Simulation summary

rhombohedral ScInTe₂ (R3m) by r2SCAN+rVV10 => single-crystal elastic constant C11 61.2 GPa, single-crystal elastic constant C12 21.0 GPa, single-crystal elastic constant C13 21.7 GPa, single-crystal elastic constant C33 73.4 GPa, single-crystal elastic constant C44 22.9 GPa, single-crystal elastic constant C14 -3.1 GPa
ZnₓNi₁₋ₓO (x = 0.75) (P6₃mc), random substitutional alloy by r2SCAN => average Zn–O nearest-neighbor distance 1.97 Å, average Ni–O nearest-neighbor distance 1.97 Å
SrHfO3 (Pnma), N on O's site, site 8d at 0.22 0.54 0.72 by r2SCAN with HSE06 band edges (remark: further charges may be stable) => (3+/2+) thermodynamic transition level above the valence band edge 1.12 eV, (3+/2+) thermodynamic transition level below the conduction band edge 4.74 eV, (2+/0) thermodynamic transition level above the valence band edge 1.71 eV, (2+/0) thermodynamic transition level below the conduction band edge 4.15 eV, acceptor ionization energy (0/1−) 2.23 eV, (0/1−) thermodynamic transition level below the conduction band edge 3.63 eV
Sc3S (Cmcm) by r2SCAN => slope of ln(magnetic moment) vs. ln(volume) 1.64, K 73.4 GPa